Computed values

Sn4In2NiSc2 (Cmmm) / DFT (r2SCAN) / width of the energy range where the principal components of Re ε differ in sign: 0.00 eV / ⟨ε2^inter⟩ (800–2500 nm): 42
IrCoMn6 (Cmmm) / DFT (r2SCAN) / elastic stiffness C11: 155 GPa / elastic stiffness C12: 120 GPa / elastic stiffness C13: 116 GPa / elastic stiffness C22: 190 GPa / elastic stiffness C23: 13.7 GPa / elastic stiffness C33: 181 GPa
Ti2SrRaO6 (I4mm) / hybrid DFT (HSE06) / calculated bandgap energy: 3.44 eV
Mn2Ac2O3Se2 (I4/mmm) / DFT (r2SCAN) / average spin moment per Mn atom including induced moments: 5 μ_B
CrCa3N3 (Cmcm) / DFT (r2SCAN) / hole effective mass along a: 3.3 m0 / m*h,∥c: 3.9 m0 / hole mass along the b-axis: 40 m0
BaCa4Zn5 (P4/mmm) / DFT (r2SCAN) / Drude plasma frequency: 4.73 eV / √⟨v_F²⟩: 6.00 ×10⁵ m/s / λ × ρ0: 14.9 ×10⁻¹⁶ Ω m² / plasma frequency along the direction where it is lowest: 3.51 eV / ωp,max: 5.23 eV / ρ × λ (best axis): 12.1 ×10⁻¹⁶ Ω m²
Mg2Si5N8 (Cc) / DFT (r2SCAN) / rms atomic displacement of magnesium per Cartesian direction at 0 K: 0.056 Å / rms atomic displacement of silicon per Cartesian direction at 0 K: 0.039 Å / rms atomic displacement of nitrogen per Cartesian direction at 0 K: 0.051 Å
C12H32Cl2CuN4O8 (P-1) / r²SCAN+rVV10 / magnitude of e²qQ/h at the Cl site: 0.424 MHz / max. NQR freq. (Cl): 0.231 MHz